Compound	Space group	Case	Theory	Remark	Result
Mo$_{2}$Si$_{4}$O$_{23}$P$_{4}$	P-1, triclinic	for T = 300 K	r²SCAN+U	-	lattice thermal conductivity along the b axis within a single 100 nm grain 1.3 W/mK
AgPd$_{2}$IrSc$_{4}$	R-3m, rhombohedral	-	r2SCAN meta-GGA	-	shear modulus 45.4 GPa; modulus of elasticity 121 GPa; Poisson's coefficient ν 0.33; ρ$_{calc}$ 7.98 g cm⁻³; inverse volume compressibility 121 GPa; elastic anisotropy index Aᵁ 0.05
Al$_{3}$NiCo$_{2}$	C2/m, monoclinic	biaxially strained by -4.5% in the (001) plane	DFT-LDA	-	average volume per atom 10.9 Å³/atom
AuCu$_{8}$Ni$_{2}$	C2/m, monoclinic	Cu–Ni exchange defect, charge: 0	r2SCAN meta-GGA	-	formation energy of a close antisite pair -0.03 eV
Rh6CoCuGa8	I4/mmm	-	DFT (PBEsol)	-	net magnetization 0.03 μ_B/atom
chalcopyrite GaAgTe$_{2}$	-	-	r²SCAN+rVV10	-	hydrostatic piezoelectric coefficient d$_{h}$ 0.0 pC/N; maximum shear piezoelectric coefficient 3.41 pC/N; max. thickness-shear k² 0.3 %
CdPb$_{2}$S$_{3}$	Immm, orthorhombic	biaxially strained by +1.5% in the (001) plane	PET-MAD-S 1.6 (machine-learned potential)	without LO-TO splitting	highest-frequency Γ mode without LO–TO splitting 231 cm⁻¹
SnPbTe$_{2}$	P4/mmm, tetragonal	-	HSE06 hybrid DFT	-	theoretical lowest direct bandgap 0.28 eV
NbBaO$_{2}$N	P4mm, tetragonal	for T = 300 K	r2SCAN meta-GGA	-	lattice component of thermal conductivity (κ$_{l}$) 10 W/mK; κ$_{L}$ (isotopically pure) 10 W/mK; lattice thermal conductivity κ$_{L}$ for 100 nm grains 6.8 W/mK; lattice thermal diffusivity (D$_{lat}$) 4.5 mm²/s; C$_{V}$ 2.26 MJ/(m³ K); anharmonic linewidth/frequency (heat-capacity-weighted, %) 1.8
Bi$_{3}$Ba$_{5}$F	I4/mcm, tetragonal	for T = 300 K	r²SCAN+rVV10	-	lattice component of thermal conductivity (κ$_{l}$) 0.47 W/mK; κ$_{L}$ (isotopically pure) 0.48 W/mK; lattice thermal conductivity κ$_{L}$ for 100 nm grains 0.41 W/mK; lattice thermal diffusivity (D$_{lat}$) 0.46 mm²/s; C$_{V}$ 1.04 MJ/(m³ K); anharmonic linewidth/frequency (heat-capacity-weighted, %) 4.2
SrSbTe$_{2}$F	P4/nmm, tetragonal	121Sb Mössbauer resonance	r²SCAN+rVV10	-	Sb isomer shift relative to InSb -4.90 mm/s
Ru2P on Si(111)	-	-	r2SCAN meta-GGA	-	interfacial energy γ -0.08 J m-2
Sn$_{3}$ZnAg$_{4}$Sr$_{2}$	P-4m2, tetragonal	-	r2SCAN meta-GGA	-	theoretical band gap with SOC 0.00 eV
Al$_{3}$Ga$_{2}$In$_{2}$Sb$_{7}$	R3m, rhombohedral	-	PET-OMat-S (machine-learned potential)	-	wavenumber of the lowest-lying optical phonon at the Brillouin zone centre (negative if imaginary) 23.03 cm⁻¹; average lattice thermal conductivity at 300 K 8.899 W/mK; κ$_{L}$ perpendicular to c at 300 K 10.35 W/mK; c-axis lattice thermal conductivity at 300 K 5.997 W/mK; κ$_{l}$,avg (300 K, no isotope scattering) 9.001 W/mK
ScCuBaSe$_{3}$	Cmcm, orthorhombic	-	r²SCAN shifted to the HSE06 gap	-	theoretical onset–gap separation (E$_{onset}$ − E$_{gap}$) 0.70 eV; E$_{onset}$ (direct absorption, α = 10/μm) 2.86 eV; absorption coefficient at 589 nm from direct transitions 0.82 per μm; theoretical maximum power conversion efficiency of a 0.5 μm thick solar cell from direct absorption 16.0 %
CuLaBaTe$_{2}$S	Cmcm, orthorhombic	-	r²SCAN+rVV10	-	conduction-band density-of-states effective mass 0.54 m_e; electron effective density of states (Nc) at 300 K 9.9e+18 cm⁻³; energy offset of the second conduction band from the first 0.49 eV; effective hole mass 0.75 m_e; density of states effective mass of holes 1.0 m_e; hole effective density of states (Nv) at 300 K 2.6e+19 cm⁻³
In$_{4}$Ag$_{8}$Ba	I4/mmm, tetragonal	-	r2SCAN meta-GGA	-	enthalpy of formation -0.11 eV atom⁻¹
BiCuPd$_{14}$	Amm2, orthorhombic	-	r2SCAN meta-GGA	-	saturation magnetization 0.12 T; P(E$_{F}$) -49 %
NbZrHfTe$_{6}$	P3m1, trigonal	biaxially strained by +1.6% in the (0001) plane	rVV10	-	average volume per atom 30.7 Å³/atom
Al$_{2}$Pt$_{3}$	I4/mmm, tetragonal	-	r2SCAN meta-GGA	-	imaginary part of the interband dielectric function at 0.5 eV 42; imaginary part of the interband dielectric function at 0.75 eV 17; imaginary part of the interband dielectric function at 1 eV 16; imaginary part of the interband dielectric function at 1.25 eV 13; imaginary part of the interband dielectric function at 1.5 eV 13; imaginary part of the interband dielectric function at 2 eV 8.8
SnRb$_{2}$O$_{2}$S	Cmcm, orthorhombic	-	r2SCAN meta-GGA	-	electric field gradient V$_{zz}$ at O 5.90 ×10²¹ V/m²; quadrupole asymmetry parameter for oxygen 0.95; absolute value of eQV_zz/h at the oxygen nucleus 3.65 MHz; O NQR frequency ν$_{NQR}$ (highest line) 0.975 MHz; electric field gradient V$_{zz}$ at S 11.9 ×10²¹ V/m²; quadrupole asymmetry parameter for sulfur 0.16
Si–La–Zr–O glass (18.1 at.% Si, 8.7 at.% La, 8 at.% Zr and 65.2 at.% O)	-	-	r²SCAN+rVV10	a learned potential made the glass	Cahill-Pohl minimum thermal conductivity at 300 K 0.91 W/mK; glass-limit thermal conductivity from Cahill's formula for T ≫ Θ$_{D}$ 1.0 W/mK; longitudinal sound velocity 5.07 km s⁻¹; transverse sound velocity v$_{t}$ 2.73 km s⁻¹
AuFeBrCl$_{3}$	P1, triclinic	-	r²SCAN+U+rVV10 shifted to the HSE06 gap	-	theoretical onset–gap separation (E$_{onset}$ − E$_{gap}$) 0.13 eV; E$_{onset}$ (direct absorption, α = 10/μm) 2.71 eV; absorption coefficient at 589 nm from direct transitions 0.00 per μm; theoretical maximum power conversion efficiency of a 0.5 μm thick solar cell from direct absorption 9.7 %
beta-Si3N4	P63/m	interstitial O next to interstitial O	r2SCAN meta-GGA	O_i–O_i can rearrange into a lower defect	E$_{b}$ (positive means attraction) for $\mathrm{O_{i}}^{0}$ + $\mathrm{O_{i}}^{0}$ ⇌ ($\mathrm{O_{i}}$-$\mathrm{O_{i}}$)$^{0}$ 1.34 eV; E$_{b}$ (positive means attraction) for $\mathrm{O_{i}}^{-}$ + $\mathrm{O_{i}}^{0}$ ⇌ ($\mathrm{O_{i}}$-$\mathrm{O_{i}}$)$^{-}$ 1.73 eV
RuGa$_{20}$Sc$_{11}$O$_{48}$	F222, orthorhombic	-	r2SCAN meta-GGA	-	bulk modulus B 181 GPa
α-GeS	-	-	r²SCAN+rVV10	-	shear modulus 24 GPa; modulus of elasticity 56 GPa
double perovskite YBa$_{2}$SbO$_{6}$	-	H interstitial ($\mathrm{H_{i}}$)	r²SCAN with HSE06 band edges	-	(+/-) defect level above the top of the valence band 4.03 eV; (+/-) defect level below the bottom of the conduction band 1.69 eV
Ti2RhCu	P4/mmm	-	r2SCAN meta-GGA	-	wavelength of the dip in R(λ) 490 nm; reflectance at the dip minimum 39 %
C4H6BF4LiO2	P212121	-	r²SCAN+rVV10	-	mean atoms-in-molecules (AIM) basin volume for Li 3.0 Å3; mean atoms-in-molecules (AIM) basin volume for H 6.4 Å3; mean atoms-in-molecules (AIM) basin volume for B 1.0 Å3; mean atoms-in-molecules (AIM) basin volume for C 7.6 Å3; mean atoms-in-molecules (AIM) basin volume for O 16.0 Å3; mean atoms-in-molecules (AIM) basin volume for F 16.2 Å3
Ba$_{3}$Sb$_{2}$O$_{6}$	P-1, triclinic	-	r2SCAN meta-GGA	-	average self-force constant of Ba 93 N/m; average self-force constant of Sb 395 N/m; average self-force constant of O 152 N/m
amorphous SiO2/largely crystalline HfO2 with an oxide layer of 75% Y and 25% Lu	-	-	r2SCAN meta-GGA	a learned potential made the glass	gate threshold voltage shift -0.288 V; extra thickness 2.543 Å; energy per cation with respect to the bulk crystalline oxide -0.027 eV
InMg$_{2}$La$_{2}$	C2/m, monoclinic	-	r2SCAN meta-GGA	-	shear modulus 22.2 GPa; modulus of elasticity 55.1 GPa; Poisson's coefficient ν 0.24; ρ$_{calc}$ 5.10 g cm⁻³; inverse volume compressibility 33.7 GPa; elastic anisotropy index Aᵁ 1.1